Computed values

formula & space group & method & remark & magnetic moment [μB/formula unit] \\
\hline
MnB2 (manganese boride) & Cmmm & HSE06 & not the ground state; doubtful: it relaxed to a cell whose proportions differ from the given one's by over 8% & 3.98 \\